DFT results

When cubic YGa3 intermetallic in #221 is calculated with r²SCAN, the volume of the unit cell is 76.49 Å³ and the number of atoms in the cell is 4.
We ran r²SCAN+D3(BJ) on rhombohedral CaSbO3 in #148 and found that its volume of the unit cell (hexagonal axes, 30 atoms) is 404.8 Å³.
We ran r²SCAN+U on monoclinic nickel gallium fluoride (NiGaF5) in #14 and found that its volume of the unit cell (Z = 4) is 310.5 Å³ and its volume per atom is 11.09 Å³.
When triclinic magnesium cadmium mercury oxide (MgCdHg3O5) in #1 is calculated with LDA, the volume of the unit cell is 153.2 Å³, the number of formula units Z is 1 and the volume per atom is 15.32 Å³.